Formula & Space group & Method & Result & experimental value \\
\hline
YbB2 & P6/mmm & r2SCAN & energy above the hull (EAH) 16 meV per atom; cohesive energy of the solid 5.30 eV/atom; D(E$_{F}$) 1.57 per eV per atom; bare Sommerfeld coefficient 11.13 mJ/(mol K²); volumetric mass density 9.32 g cm⁻³; formation enthalpy with spin-orbit coupling -0.544 eV/atom & density 9.47 g/cm³ (hexagonal, theoretical density) \\
Ca3Mg5 & Cmmm & r2SCAN & energy above the hull (EAH) 93 meV per atom; cohesive energy of the solid 1.88 eV/atom; D(E$_{F}$) 0.66 per eV per atom; bare Sommerfeld coefficient 12.56 mJ/(mol K²); volumetric mass density 1.73 g cm⁻³ & - \\
Ti$_{3}$Fe$_{4}$P$_{4}$ & Immm & r2SCAN & energy above the hull (EAH) 80 meV per atom; cohesive energy of the solid 5.03 eV/atom; D(E$_{F}$) 0.57 per eV per atom; bare Sommerfeld coefficient 14.7 mJ/(mol K²); volumetric mass density 6.09 g cm⁻³ & - \\
Ni$_{6}$GeSe$_{2}$ & I4mm & r2SCAN & energy above the hull (EAH) 53 meV per atom; cohesive energy of the solid 4.33 eV/atom; D(E$_{F}$) 0.44 per eV per atom; bare Sommerfeld coefficient 9.45 mJ/(mol K²); volumetric mass density 8.22 g cm⁻³ & - \\
Eu$_{4}$Re$_{6}$O$_{19}$ & I23 & r2SCAN & energy above the hull (EAH) 0.0 meV per atom; cohesive energy of the solid 6.01 eV/atom; D(E$_{F}$) 0.79 per eV per atom; bare Sommerfeld coefficient 53.7 mJ/(mol K²); volumetric mass density 9.07 g cm⁻³; formation enthalpy with spin-orbit coupling -2.278 eV/atom & - \\
In$_{2}$AlF$_{6}$ & C2/m & r2SCAN & energy above the hull (EAH) 17 meV per atom; cohesive energy of the solid 4.47 eV/atom; D(E$_{F}$) 0.05 per eV per atom; bare Sommerfeld coefficient 1.08 mJ/(mol K²); volumetric mass density 4.95 g cm⁻³ & - \\
MgNi9Sb2 & P4/mmm & r2SCAN & energy above the hull (EAH) 59 meV per atom; cohesive energy of the solid 4.15 eV/atom; D(E$_{F}$) 0.47 per eV per atom; bare Sommerfeld coefficient 13.3 mJ/(mol K²); volumetric mass density 8.97 g cm⁻³; formation enthalpy with spin-orbit coupling -0.091 eV/atom & - \\
FeNi$_{6}$Pd & P$\bar{6}$m2 & r2SCAN & energy above the hull (EAH) 81 meV per atom; cohesive energy of the solid 4.58 eV/atom; D(E$_{F}$) 1.26 per eV per atom; bare Sommerfeld coefficient 23.84 mJ/(mol K²); volumetric mass density 9.43 g cm⁻³ & - \\
UNi$_{4}$In & F$\bar{4}$3m & r2SCAN & energy above the hull (EAH) 1 meV per atom; cohesive energy of the solid 4.65 eV/atom; D(E$_{F}$) 0.96 per eV per atom; bare Sommerfeld coefficient 13.62 mJ/(mol K²); volumetric mass density 11.36 g cm⁻³; formation enthalpy with spin-orbit coupling -0.265 eV/atom & - \\
CrZr$_{3}$S$_{8}$ & R$\bar{3}$m & r²SCAN+rVV10 & energy above the hull (EAH) 114 meV per atom; cohesive energy of the solid 5.33 eV/atom; D(E$_{F}$) 0.54 per eV per atom; bare Sommerfeld coefficient 15.4 mJ/(mol K²); volumetric mass density 3.67 g cm⁻³ & - \\
Bi6O8F & R-3 & r2SCAN & energy above the hull (EAH) 112 meV per atom; cohesive energy of the solid 3.76 eV/atom; D(E$_{F}$) 0.24 per eV per atom; bare Sommerfeld coefficient 8.5 mJ/(mol K²); volumetric mass density 9.10 g cm⁻³; formation enthalpy with spin-orbit coupling -1.121 eV/atom & - \\
PdAu$_{2}$In$_{6}$ & Immm & r2SCAN & energy above the hull (EAH) 0.0 meV per atom; cohesive energy of the solid 3.19 eV/atom; D(E$_{F}$) 0.31 per eV per atom; bare Sommerfeld coefficient 6.48 mJ/(mol K²); volumetric mass density 9.57 g cm⁻³; formation enthalpy with spin-orbit coupling -0.389 eV/atom & - \\